Compound & Symmetry & Method & Unit cell volume (hexagonal axes, Z = 6) [Å³] & Volume per atom [Å³] \\
\hline
rhombohedral Ag3PS3 & R3c & PET-OMat-S (machine-learned potential) & 929.4 & 22.13 \\